DFT results

Calculations on BeCN2 (Pc) with DFT-r2SCAN yield a unit cell volume (Z = 2) of 74.16 Å³ and a volume per atom of 9.270 Å³. With DFT-r2SCAN, we obtain for cubic NiP2 (Pa-3) a unit-cell volume of 160.9 Å³ and a number of atoms in the cell of 12. With DFT-r2SCAN, we obtain for Nb4Ga2C (Fd-3m) a cell volume V of 1699 Å³ and a number of atoms in the cell of 112. Calculations on Y3N2 (R-3m) with DFT-PBEsol yield a conventional cell volume (hexagonal axes, Z = 3) of 270.2 Å³ and a volume per atom of 18.01 Å³. With DFT-PBE, we obtain for Zn2SSe (P3m1) a unit cell volume of 261.7 Å³, a number of atoms in the cell of 12 and a volume per atom of 21.81 Å³. With vdW-DF-cx, we obtain for Hf5MoIr4 (P4/mmm) a unit cell volume of 173.1 Å³, a number of atoms in the cell of 10 and a volume per atom of 17.31 Å³. Calculations on PdTe2 (Pnnm) with r²SCAN+rVV10 yield a cell volume V of 152.9 Å³ and a number of atoms in the cell of 6. With DFT-PBE, we obtain for AlGa3P2As2 (R3m) a unit cell volume (hexagonal axes) of 533.6 Å³, a number of formula units Z of 3 and a volume per atom of 22.23 Å³. Calculations on Ti2Pt4Zn3 (C2/m) with DFT-r2SCAN yield a volume of the conventional unit cell (18 atoms) of 264.1 Å³ and a volume per atom of 14.67 Å³. Calculations on RhBe2Al4 (Cmcm) with DFT-r2SCAN yield a volume of the unit cell of 384.2 Å³ and a number of formula units Z of 4. Calculations on LuAlO3 (P21/m) with DFT (LDA) yield a volume of the unit cell of 124.9 Å³ and a number of atoms in the cell of 10. With r²SCAN+rVV10, we obtain for Ca2AuP (R3m) a unit cell volume (hexagonal axes) of 318.0 Å³ and a number of atoms in the cell of 12. With DFT (LDA), we obtain for BaHfTi2O7 (Imma) a volume of the conventional unit cell of 519.1 Å³ and a number of formula units Z of 4. Calculations on Nb4B2SnSb (P-6m2) with SevenNet-l3i5 (machine-learned potential) yield a cell volume V (8 atoms) of 133.8 Å³. With DFT-PBEsol, we obtain for InP a unit cell volume of 203.1 Å³, a number of atoms in the cell of 8 and a volume per atom of 25.38 Å³. Calculations on FeTe (Fm-3m) with DFT (LDA) (remark: not the ground state) yield a volume of the conventional unit cell (8 atoms) of 147.9 Å³ and a volume per atom of 18.48 Å³. Calculations on ZnAlSbTe (R3m) with r²SCAN+rVV10 yield a unit cell volume (hexagonal axes, 12 atoms) of 344.3 Å³. Calculations on Rh2In5 (P63/mmc) with rev-vdW-DF2 yield a unit cell volume (Z = 4) of 559.7 Å³. With DFT-HSE06, we obtain for Ruddlesden-Popper Sr3Fe2O6 a cell volume V (Z = 2) of 302.9 Å³. With r²SCAN+U, we obtain for TiOF2 (P3121) a cell volume V of 166.6 Å³ and a number of formula units Z of 3. With PBE+D4, we obtain for Al2NP (P3m1) a conventional cell volume of 108.1 Å³ and a number of atoms in the cell of 8. With DFT-HSE06, we obtain for D022 TaAl3 (I4/mmm) a unit cell volume of 125.0 Å³ and a number of formula units Z of 2. Calculations on WMoNbC3 (Pm) with DFT-r2SCAN yield a cell volume of 64.56 Å³ and a number of formula units Z of 1. With DFT (LDA), we obtain for Sn5Ge4Si (Imm2) a unit-cell volume of 556.7 Å³, a number of atoms in the cell of 20 and a volume per atom of 27.84 Å³.